{"formula": "Na₂Li₄Br₃Cl₃", "sg": "P1", "xc": "DFT (r2SCAN)", "cell volume V [Å³]": 298.9, "number of atoms in the cell": 12}
{"formula": "Sc₃AgN", "sg": "I4/mcm", "xc": "DFT (r2SCAN)", "cell volume V [Å³]": 343.0, "number of atoms in the cell": 20}
{"formula": "Ga₂AlB₂P₅", "sg": "R3m", "xc": "PET-MAD-S 1.6 (machine-learned potential)", "conventional cell volume (hexagonal axes, Z = 6) [Å³]": 1001}
{"formula": "K₂Sr₅O₆", "sg": "R3̄m", "xc": "r²SCAN+rVV10", "cell volume V (hexagonal axes, Z = 3) [Å³]": 724.2}
{"formula": "C₁₃H₁₄N₂O₂", "sg": "P1̄", "xc": "r²SCAN+rVV10", "conventional cell volume [Å³]": 548.7, "number of formula units Z": 2, "volume per atom [Å³]": 8.850}
{"formula": "cristobalite-type PNO", "sg": "I2₁2₁2₁", "xc": "PET-OMat-S (machine-learned potential)", "unit cell volume (Z = 4) [Å³]": 155.6}
{"formula": "V₂S₃", "sg": "R3̄c", "xc": "PET-OMAD-S (machine-learned potential)", "cell volume (hexagonal axes, Z = 6) [Å³]": 445.5}
{"formula": "GeHf6C6Sn", "sg": "R3m", "xc": "optB88-vdW", "unit cell volume (hexagonal axes) [Å³]": 725.3, "number of formula units Z": 3}